DFT results

We ran r2SCAN with HSE06 band edges on Al_Ge in ordered Ge0.25Si0.75 [P-4m2, No. 115] (optimal growth conditions for forming the defect) and found that its defect formation energy at mid-gap is 0.72 eV.
We ran r2SCAN with HSE06 band edges on C_N in cubic antiperovskite Ca3BiN (optimal growth conditions for forming the defect) and found that its defect formation energy at mid-gap is 1.14 eV.